First-principles data

At the PET-OMAD-S (machine-learned potential) level, tetragonal In₄GaAs₄Sb (I4̄m2, no. 119) (-0.75% (001) biaxial strain) shows a wavenumber of the lowest-lying optical phonon at the Brillouin zone centre (negative if imaginary) of 34.39 cm⁻¹.
According to DFT-PBEsol, tetragonal LaRh₂Si₂P (I4/mmm, no. 139) has a wavenumber of the lowest-lying optical phonon at the Brillouin zone centre (negative if imaginary) of -65.64 cm⁻¹.